Simulation summary

NiCo4Ge2 (R-3m) (+1.5% biaxial strain in the (0001) plane, other dimensions held) was studied in r2SCAN (remark: doubtful), where its total magnetic moment per atom equals 0.28 μB/atom.

V3MoO6 (R3) was studied in r2SCAN+U, where its total magnetic moment per atom equals 0.00 μB/atom.

Within r2SCAN+U, CoFe₇Si₄O₁₆ (Pc) is found to have a total magnetic moment per atom of 0.00 μB/atom.

Nb₂Mn₄Al₃C₃ (Cmcm) was studied in r2SCAN, where its total magnetic moment per atom equals 0.00 μB/atom.

Pb₄ZrTi₃O₁₂ (I4mm) was studied in HSE06, where its total magnetic moment per atom equals 0.00 μB/atom.

CuGeF4 (C2/c) was studied in r2SCAN, where its total magnetic moment per atom equals 0.17 μB/atom.

Within r2SCAN, Pd₂W₂Mo₃N₃ (P3m1) is found to have a total magnetic moment per atom of 0.00 μB/atom.

KCoHfSe₃ (P2₁/m) was studied in r2SCAN, where its total magnetic moment per atom equals 0.00 μB/atom.

PbMg₂O₄ (P4₁22) was studied in r2SCAN, where its total magnetic moment per atom equals 0.00 μB/atom.

Within r2SCAN+rVV10, MnPtF₆ (R3̄) is found to have a total magnetic moment per atom of 0.00 μB/atom.

HfRu₂Se₆ (C2/m) was studied in r2SCAN+rVV10, where its total magnetic moment per atom equals 0.00 μB/atom.

Within r2SCAN+U, Sr₃Fe₂RhO₉ (P3̄m1) is found to have a total magnetic moment per atom of 0.00 μB/atom.

Ag2CuPtO4 (P2/m) was studied in r2SCAN, where its total magnetic moment per atom equals 0.00 μB/atom.

AlO(NO₃) (Pbca) was studied in r2SCAN+rVV10, where its total magnetic moment per atom equals 0.00 μB/atom.

MnAu2Ga (Fm-3m) (on the lattice of MnCu2Ga) was studied in r2SCAN, where its total magnetic moment per atom equals 0.94 μB/atom.

Within r2SCAN+U, Na2AgCrCl6 (P21/c) is found to have a total magnetic moment per atom of 0.30 μB/atom.

Within LDA, MgNiO₂ (P4/mmm) is found to have a total magnetic moment per atom of 0.00 μB/atom.

K₂ZnZrS₄ (Cm) was studied in r2SCAN, where its total magnetic moment per atom equals 0.00 μB/atom.

CoPt₁₂Pd₃ (P4/mmm) was studied in PBEsol, where its total magnetic moment per atom equals 0.25 μB/atom.

Within r2SCAN+U, RbAgCeBr₅ (C2/c) is found to have a total magnetic moment per atom of 0.12 μB/atom.

FrCrSe₂ (R3m) was studied in HSE12s, where its total magnetic moment per atom equals 0.75 μB/atom.

Within HSE06, CoPt3O6 (Cmmm) (at 8 GPa) (remark: not the ground state) is found to have a total magnetic moment per atom of 0.30 μB/atom.

Within LDA, NbCo₄Pt (F4̄3m) is found to have a total magnetic moment per atom of 0.60 μB/atom.

Within r2SCAN+U, SrLa2Co2O6 (C2/m) is found to have a total magnetic moment per atom of 0.00 μB/atom.

Pt2NiGa (P4/mmm) was studied in WC, where its total magnetic moment per atom equals 0.00 μB/atom.

Mn₃Se₄ (Fd3̄m) was studied in LDA (remark: not the ground state; doubtful: the result may owe much to the strain of another method's geometry), where its total magnetic moment per atom equals 1.86 μB/atom.

Within r2SCAN, Dy2PdGeO6 (P21/m) (remark: 4f moments left out) is found to have a total magnetic moment per atom of 0.00 μB/atom.

K₃PuF₆ (P2₁/c) was studied in r2SCAN+U, where its total magnetic moment per atom equals 0.50 μB/atom.

Within r2SCAN, aeschynite-type YCrWO₆ is found to have a total magnetic moment per atom of 0.00 μB/atom.

Within HSE06, Co3AlTiO8 (R-3m) is found to have a total magnetic moment per atom of 0.00 μB/atom.

ThZn₃ (P6₃/mmc) was studied in r2SCAN, where its total magnetic moment per atom equals 0.00 μB/atom.

KNaMnO₂ (C2/m) was studied in r2SCAN+U, where its total magnetic moment per atom equals 0.00 μB/atom.